Q: What does SevenNet-l3i5 (machine-learned potential) give for rhombohedral AgTaO3 in R-3c?
A: The volume of the conventional unit cell (hexagonal axes, 30 atoms) is 375.0 Å³.

Q: What does rSCAN give for GaP?
A: The volume of the conventional unit cell (8 atoms) is 164.3 Å³ and the volume per atom is 20.54 Å³.